Q: What does DFT-LDA give for OsO$_{2}$ (osmium dioxide) in I4/m (compare: structure)?
A: The band gap calculated within the local density approximation is 0.09 eV.

Task: estimate the DFT-LDA result for NaAlSnO4 in #174 (compare: mixture).
Answer: band gap calculated within the local density approximation 2.73 eV

Q: What does DFT-LDA give for Ca(BH$_{4}$)$_{2}$ (calcium borohydride) in P3$_{1}$21 (compare: structure)?
A: The band gap calculated within the local density approximation is 5.67 eV.